Formula & Space group & Method & Result \\
\hline
trigonal Li3AcAs2 & P-3m1 & r²SCAN & magnetic moment 0.00 μB/formula unit \\
Pt4Si & P-421c & r²SCAN & net magnetic moment per f.u. 0.00 μ_B \\
orthorhombic Zr31ReGa16 & Fmm2 & r²SCAN & total spin moment 0.00 μB per formula unit \\
cubic In4SnSe4 & Pa-3 & HSE06+D3 & net magnetisation 0.00 μB per formula unit \\